Calculated properties

- strontium zinc phosphide (Sr2ZnP2) (Cmc21, #36), Cr-on-Zn substitution (Cr_Zn): r2SCAN+rVV10 with HSE06 band edges number of unpaired electrons per defect of charge +2 2, number of unpaired electrons per defect of charge +1 3, number of unpaired electrons per defect of charge 0 4, number of unpaired electrons per defect of charge -1 5
- barium gallium aluminum telluride (BaGaAlTe4) (P4/nbm, #125), N-on-Te substitution (N_Te): r2SCAN+rVV10 with HSE06 band edges (remark: further charges may be stable) number of unpaired electrons per defect of charge 0 1, number of unpaired electrons per defect of charge -1 0.00